Computed values

formula	space group	system	theory	remark	me* [m0]
TiCrAgS4	P2, #3	-	DFT-r2SCAN	-	3.60
AgCaI2Br	C2, #5	-	DFT-PBEsol	-	0.26
MnNa2F4	Pbam, #55	-	r²SCAN+U	-	0.58
Mg2ZnBN3	P63/mmc	-1.5% biaxial strain in the (0001) plane	GLLB-SC	-	0.26
Ag2GeTe3	Cmc2_1, #36	-	r²SCAN+rVV10	-	0.11
In6CdBr8	R-3, #148	-	r²SCAN+rVV10	-	0.50
C2H8N5O3P	P21/c	-	r²SCAN+rVV10	-	5.40
SnCuIrZr	F-43m, #216	-	DFT-r2SCAN	-	1.20
Ag2CdSiSSe3	Cm	-	r²SCAN+rVV10	-	0.14
SnIrMnTi	F-43m, #216	-	DFT-PBEsol	doubtful: the gap is so narrow that the bands may be inverted	0.68
Ba2BiSbS5	Cmc21	-	r²SCAN+rVV10	-	0.58
CaLi2GeCl6	C2/c, #15	-	r²SCAN+rVV10	-	2.40